First-principles data

Crystal, Space group, Method, Remark, Total-energy difference E − E(ordered I-42m) [meV per atom]
Sn4SbAs2, C2, HSE06, doubtful: it includes the strain energy of another functional's geometry, 31.73
orthorhombic ordered Mg₀.₂₅Hg₀.₂₅Zn₀.₅Te, Aem2, PBE0, doubtful: it includes the strain energy of another functional's geometry, -2.682